Calculated properties

Task: estimate the DFT-r2SCAN result for rhombohedral KRuF$_{6}$ in No. 166.
Answer: mean local plus induced spin moment per Ru atom 3 Bohr magnetons

Q: What does DFT-PBEsol give for SrPdH2 in R-3m (remark: doubtful)?
A: The ε(0) is 17.0.

Task: estimate the HSE06 with spin–orbit coupling result for n-type carriers in monoclinic Ba$_{3}$Al$_{2}$P$_{4}$ in No. 15.
Answer: (S²σ/τ)_max at room temperature subject to abs(S) ≥ 100 μV/K 8.7 ×10¹⁰ W/(m K² s)

Q: What does r²SCAN+U give for tetragonal Ba$_{2}$CuUO$_{6}$ in No. 87?
A: The calculated density is 7.50 g/cm³ and the formation energy with respect to competing phases is 16 meV atom⁻¹.

Task: estimate the DFT-HSE06 result for a slab cut parallel to the (110) plane of IrCo$_{2}$Al (~7 Å thick, outermost Al replaced by Cu) (remark: doubtful).
Answer: WF 4.64 eV

Q: What does r²SCAN with HSE06 band edges give for Lu vacancy in NaLuS2 in R-3m (remark: further charges may be stable)?
A: The zero-phonon line (ZPL) for electron capture at q = -2 is 1.83 eV, the E$_{rel}$ (e⁻ capture at q = -2) is 0.59 eV, the mean phonon energy ħω for electron capture at q = -2 is 24 meV, the lower bound to the Huang-Rhys S factor for electron capture at a centre in charge state -2 is 24.0, the classical nonradiative multiphonon (NMP) barrier for electron capture in charge state -2 is 0.66 eV and the luminescence peak if a centre of charge -2 captures an electron radiatively is 1.24 eV.

Task: estimate the r²SCAN+rVV10 result for In2Nb3Se4S2 in P-6m2.
Answer: closest Nb–S contact distance 2.51 Å, closest Nb–Se contact distance 2.59 Å and closest In–S contact distance 3.07 Å

Task: estimate the r²SCAN+rVV10 result for monoclinic KRaVS$_{4}$ in No. 11.
Answer: ΔE(VB1–VB2) 0.03 eV